First-principles data

[r²SCAN+rVV10] Ba2SiS4 (P21/c, monoclinic): field gradient Vzz (Si) = -0.67 ×10²¹ V/m², field gradient's asymmetry (Si) = 0.57
[r²SCAN+rVV10] GaBa2SbS5 (Pnma, orthorhombic), temperature: 600 K: frequency below which heat is carried in 100 nm grains (50%) = 33 cm-1, frequency below which heat is carried in 100 nm grains (90%) = 77 cm-1
[HSE06] Li53N18H (P3m1): energy of formation = -0.38 eV/atom
[evGW0 from r²SCAN] lead selenide (PbSe4) (P212121, orthorhombic): least direct gap by evGW0 = 1.84 eV
[r2SCAN] Au4La2Ge3Sb (P-4m2, tetragonal): electrons per atom (filled shells, La 5d) = 2.1, band centre from the Fermi level (filled shells, La 5d) = -2.70 eV, electrons per atom (filled shells, La 4f) = 0.2, band centre from the Fermi level (filled shells, La 4f) = -1.87 eV, electrons per atom (filled shells, Au 5d) = 9.6, band centre from the Fermi level (filled shells, Au 5d) = -5.25 eV
[r²SCAN+U] indium vanadium oxide (In2VO5) (Pna21, orthorhombic): energy of formation = -2.14 eV/atom
[r²SCAN+rVV10] Rb3KNp2Te6 (C2/m): volume = 39.6 Å³/atom
[r2SCAN] LaFe5Al7 (Imm2): calculated band gap = 0.00 eV
[DD-r²SCANH with spin-orbit coupling] Cu2AgPS4 (Pmn21, orthorhombic): calculated band gap = 2.46 eV
[r2SCAN] Ba5In4Bi5 intermetallic (P4nc, tetragonal), Bi 4f XPS peak, reference: bismuth, in space group 166: binding energy from the Fermi level = 155.71 eV, binding energy shift = -1.29 eV, initial state part of the shift = -1.05 eV, screening part of the shift = -0.25 eV
[r²SCAN+U] lithium chromium bromide (Li6CrBr8) (I4/mmm, tetragonal): site moments (Cr) = 3.60 μB
[BEEF-vdW] 1T-NbTe2 (P-3m1, trigonal): lowest optical phonon at the zone centre (negative if imaginary) = 103.5 cm⁻¹
[MACE-MPA-0 (machine-learned potential)] ZrLaNO2 (Pmma, orthorhombic): energy of formation = -2.71 eV/atom
[r²SCAN+rVV10 with HSE06 band edges] Ba2AsSe3Br (Pnma), K on Ba's site, site 4c at 0.13 0.25 0.14 (remark: further charges may be stable): emission width at 300 K (electron capture at charge 0) = 0.36 eV
[r2SCAN] Y2Cu2Bi intermetallic (P4/mbm, tetragonal): field gradient Vzz (Bi) = -41.8 ×10²¹ V/m², field gradient's asymmetry (Bi) = 0.00, quadrupole coupling size (Bi) = 427 MHz, highest NQR line (Bi) = 71.1 MHz
[r2SCAN] Zr2Fe8SiGe3 (Amm2), spins alternating (100) planes: net moment = 0.01 μB/atom